According to r2SCAN+U, trigonal KFeO₂ (potassium monoferrite) [P3₂21] has a ρ_calc of 3.31 g/cm³ and a formation energy with respect to competing phases of 41 meV atom⁻¹.
According to r2SCANh, KAs3O4Cl2 [P1] has a calculated electronic band gap of 4.97 eV.
According to DFT (r2SCAN), tetragonal BaZnSbF [P4/nmm] has a rigidity modulus of 20 GPa and an elastic modulus (E) of 52 GPa.
At the DFT (LDA) level, monoclinic ScAlIn₂N₄ [P2/c] (2/2 superlattice) (remark: doubtful: it includes the strain energy of another functional's geometry) shows a ΔHf of -0.90 eV per atom.
At the the Bethe-Salpeter equation (on r2SCAN's bands) level, hexagonal Cd(OH)Cl (cadmium chloride hydroxide) [P6₃mc] shows a BSE-calculated electron–hole binding energy of the lowest-lying spin-singlet exciton of 0.377 eV and a singlet–triplet energy gap ΔEST of 32.7 meV.
According to hybrid DFT (HSE06), tetragonal CsLaW₂O₈ (cesium lanthanum double tungstate) [P4/nnc] has a ΔHf of -2.58 eV per atom.
At the DFT (r2SCAN) level, LiCu2IO6 [C2/m] shows a ΔHf of -0.72 eV per atom.
At the derived from VASP (r2SCAN) and from harmonic phonons (PBEsol) level, tetragonal SmCo₂B₂ [I4/mmm] shows a volumetric heat capacity at 298 K (PBEsol, harmonic approximation) of 2.62 MJ/(m³·K).